* Sc2Fe9Al8 (space group R-3m): r²SCAN distance to the convex hull 2 meV atom⁻¹, cohesive energy per atom 4.47 eV/atom, total density of states (TDOS) at E_F 0.46 per eV per atom, bare linear specific-heat coefficient γ_b 20.5 mJ/(mol K²), ρ 5.04 g/cm^3
* TiTa3Si2 (space group Fmm2), +1.5% biaxial strain in the (001) plane: PBEsol+DMFT Sommerfeld constant 9.570 mJ/(mol K²)
* pyrochlore La2Zr2O7: r²SCAN vibrational entropy at 50 K 19 J/(mol K), vibrational entropy at 100 K 66 J/(mol K), vibrational entropy at 200 K 165 J/(mol K), vibrational entropy at 298 K 246 J/(mol K), vibrational entropy at 600 K 417 J/(mol K), vibrational entropy at 1000 K 551 J/(mol K)
* Ti2IrAl8 (space group P4/mmm): PBEsol+DMFT Sommerfeld constant 13.05 mJ/(mol K²)
* Nb2V3N5 (space group P-6m2): PBEsol+DMFT Sommerfeld constant 2.42 mJ/(mol K²)
* Hf2Ni2P3 (space group C2/m): r²SCAN distance to the convex hull 37 meV atom⁻¹, cohesive energy per atom 5.66 eV/atom, total density of states (TDOS) at E_F 0.38 per eV per atom, bare linear specific-heat coefficient γ_b 6.23 mJ/(mol K²), ρ 9.14 g/cm^3, DFT+SOC formation energy -1.055 eV/atom
* NiAlCrO4 (space group P41): r2SCAN+U isochoric molar heat capacity at 50 K 8.4 J/(mol K), isochoric molar heat capacity at 100 K 32.9 J/(mol K), isochoric molar heat capacity at 200 K 87.5 J/(mol K), isochoric molar heat capacity at 298 K 122.5 J/(mol K), isochoric molar heat capacity at 600 K 158.2 J/(mol K), isochoric molar heat capacity at 1000 K 168.7 J/(mol K)
* La3Sb2Se (space group Fddd): r2SCAN+rVV10 distance to the convex hull 0.0 meV atom⁻¹, cohesive energy per atom 5.28 eV/atom, total density of states (TDOS) at E_F 0.34 per eV per atom, bare linear specific-heat coefficient γ_b 4.74 mJ/(mol K²), ρ 6.28 g/cm^3, DFT+SOC formation energy -1.786 eV/atom
* YPt7Ge2 (space group I4/mmm): r²SCAN distance to the convex hull 10 meV atom⁻¹, cohesive energy per atom 5.87 eV/atom, total density of states (TDOS) at E_F 0.28 per eV per atom, bare linear specific-heat coefficient γ_b 6.5 mJ/(mol K²), ρ 15.78 g/cm^3, DFT+SOC formation energy -0.658 eV/atom
* Ti7TaC8 (space group Fm-3m): r²SCAN specific heat capacity at 300 K 0.459 kJ/(kg K), electronic part of the specific heat 2 J/(mol K)
* MoB (space group I41/amd), at 4 GPa: PBEsol+DMFT Sommerfeld constant 1.600 mJ/(mol K²); vs measured: MoB (phase not stated) at ambient pressure: Sommerfeld coefficient 2.32 mJ/(mol K²)
* BaMgP2O7 (space group P21/c): r²SCAN isochoric molar heat capacity at 50 K 34 J/(mol K), isochoric molar heat capacity at 100 K 80 J/(mol K), isochoric molar heat capacity at 200 K 143 J/(mol K), isochoric molar heat capacity at 298 K 182 J/(mol K), isochoric molar heat capacity at 600 K 238 J/(mol K), isochoric molar heat capacity at 1000 K 258 J/(mol K)
* La2Pt3Zn6 (space group P-62m): r²SCAN distance to the convex hull 55 meV atom⁻¹, cohesive energy per atom 3.77 eV/atom, total density of states (TDOS) at E_F 0.43 per eV per atom, bare linear specific-heat coefficient γ_b 11.0 mJ/(mol K²), ρ 9.93 g/cm^3, DFT+SOC formation energy -0.683 eV/atom
* Ba3Nb2TiO9 (space group P-3m1): PBEsol+DMFT Sommerfeld constant 14.74 mJ/(mol K²)
* TiPt3 (space group P63/mmc): r²SCAN distance to the convex hull 14 meV atom⁻¹, cohesive energy per atom 6.34 eV/atom, total density of states (TDOS) at E_F 0.24 per eV per atom, bare linear specific-heat coefficient γ_b 2.24 mJ/(mol K²), ρ 17.44 g/cm^3, DFT+SOC formation energy -0.886 eV/atom
* PaTcH5 (space group Immm): r²SCAN distance to the convex hull 3 meV atom⁻¹, cohesive energy per atom 3.77 eV/atom, total density of states (TDOS) at E_F 0.19 per eV per atom, bare linear specific-heat coefficient γ_b 3.15 mJ/(mol K²), ρ 9.43 g/cm^3, DFT+SOC formation energy -0.298 eV/atom